Crystal & Space group & System & Method & Remark & Result \\
\hline
Ca4SiN4 & P21/c, #14 & carbon on the nitrogen site, site 4e at 0.4 0.53 0.6 & r²SCAN with HSE06 band edges & further charges may be stable & no. of unpaired electrons for defect charge +3 0.00; no. of unpaired electrons for defect charge +2 1; no. of unpaired electrons for defect charge 0 1; no. of unpaired electrons for defect charge -1 0.00 \\
CmCl3 & P63/m, #176 & +1.2% shear strain between [11-20] and [1-100] & HSE06+BSE & doubtful & lowest direct exciton binding energy 1.016 eV; spectral position of the lowest-energy bright exciton 4.867 eV; n_BSE(589 nm) 2.017 \\
Ba2CuZnCr2F14 & C2/c, #15 & - & HSE06 hybrid DFT & - & computed E_g^dir 4.38 eV \\
Cu6TaNbS8 & P-4m2 & - & r2SCAN meta-GGA & - & energy above the convex hull 0.0 meV/atom; atomization energy per atom 4.56 eV per atom; volumetric mass density 4.58 g cm⁻³; formation enthalpy with spin-orbit coupling -0.717 eV per atom; E_coh (SOC) 4.51 eV per atom \\